Simulation summary

Ag2CdO4 in #88, cadmium-on-silver antisite defect, in equilibrium with the phases into which the crystal would decompose
functional: r2SCAN with HSE06 band edges
formation energy with Fermi level at valence band top (charge -1): 3.21 eV

La6Mg23S in #225
functional: DFT (r2SCAN)
interband ε2 (3 eV): 10
interband ε2 (5 eV): 3.4

La2YFeSn in P4/mmm, 119Sn Mössbauer spectrum
functional: DFT (r2SCAN)
isomer shift against CaSnO3 or SnO2 (Sn): 1.79 mm/s
quadrupole splitting (Sn): -0.04 mm/s
field gradient Vzz (Sn): 0.42 ×10²¹ V/m²
field gradient's asymmetry (Sn): 0.00

AlGa2PdPt2Zr3 in #38
functional: DFT (r2SCAN)
mean Bader charge (Zr): 1.74 e
mean Bader charge (Pd): -1.89 e
mean Bader charge (Pt): -2.35 e
mean Bader charge (Ga): -0.06 e
mean Bader charge (Al): 1.50 e

C6H8B2O4 in #2
functional: r2SCAN with spin–orbit coupling
valence spin splitting: 0.00 meV
valence spin splitting coefficient α: 0.00 eV Å
conduction spin splitting: 0.00 meV
conduction spin splitting coefficient α: 0.00 eV Å

Mg3CrH7 in Cmcm
functional: DFT (r2SCAN)
field gradient Vzz (Cr): 3.71 ×10²¹ V/m²
field gradient's asymmetry (Cr): 0.33
quadrupole coupling size (Cr): 13.4 MHz
highest NQR line (Cr): 6.85 MHz

ε-Bi2O3 in Pccn, interstitial Li, in the growth that favours it most
functional: r2SCAN with HSE06 band edges
formation energy with Fermi level at valence band top (charge +1): -1.44 eV
formation energy with Fermi level at valence band top (charge 0): 1.82 eV

FSSm in #129, at 300 K
functional: DFT (r2SCAN)
cubic forces at classical thermal displacements percent of harmonic: 14
four phonon percent of heat carrying phonons scattering: 5
tunnelling percent of conductivity: 3

AgGa12Y4 in #229
functional: DFT (r2SCAN)
elastic constant (C11): 134 GPa
elastic constant (C12): 53.6 GPa
elastic constant (C44): 52.8 GPa

Pt2Si2Y in #129
functional: DFT (r2SCAN)
interband ε2 (0.5 eV): 42
interband ε2 (0.75 eV): 22
interband ε2 (1 eV): 19
interband ε2 (1.25 eV): 21
interband ε2 (1.5 eV): 17
interband ε2 (2 eV): 9.7

CaMg5S6 in #12
functional: DFT (r2SCAN)
Frohlich mass (hole): 1.1 m_e
Frohlich mass (electron): 0.45 m_e

Eu2Mo4O15 in #2
functional: DFT (r2SCAN)
net magnetic moment: 0.6 μB per atom